DFT results

1. Na3ICl2 (Cmcm): DFT (PBE) unit cell volume (Z = 4) 783.4 Å³
2. Pr<sub>2</sub>IrPt<sub>3</sub> (R-3m): r2SCAN meta-GGA unit cell volume (hexagonal axes, Z = 3) 349.2 Å³, volume per atom 19.40 Å³
3. CsCl-type ScAl: r²SCAN0 unit cell volume (Z = 1) 37.92 Å³
4. SrLaAgSe<sub>3</sub> (P2<sub>1</sub>/m): DFT (PBEsol) unit cell volume (12 atoms) 309.5 Å³
5. KLa<sub>8</sub>AlTi<sub>3</sub>Ta<sub>8</sub>O<sub>40</sub> (P-1): r2SCAN meta-GGA unit cell volume (61 atoms) 935.7 Å³
6. spinel CoFe<sub>2</sub>O<sub>4</sub>: DFT (PBE) unit cell volume 578.1 Å³, number of formula units Z 8, volume per atom 10.32 Å³
7. RbLiHgSe<sub>2</sub> (I-4m2): r²SCAN+rVV10 unit cell volume 263.5 Å³, number of formula units Z 2
8. Sr<sub>3</sub>CaAl<sub>2</sub>Ir<sub>2</sub>SbAsO<sub>6</sub> (Pc): r2SCAN meta-GGA unit cell volume 495.0 Å³, number of formula units Z 2, volume per atom 15.47 Å³
9. WP<sub>2</sub> (C2/m): DFT (PBE) unit cell volume (Z = 4) 178.0 Å³
10. TlCdAsCl<sub>6</sub> (P312): MACE-MPA-0 (machine-learned potential) unit cell volume (9 atoms) 288.6 Å³, volume per atom 32.07 Å³
11. Co<sub>3</sub>NiGe<sub>4</sub> (R3): PET-OMAD-S (machine-learned potential) unit cell volume (hexagonal axes) 288.3 Å³, number of formula units Z 3
12. SrPd2Au4 (I4/mmm): PET-OMat-S (machine-learned potential) unit cell volume 275.8 Å³, number of formula units Z 2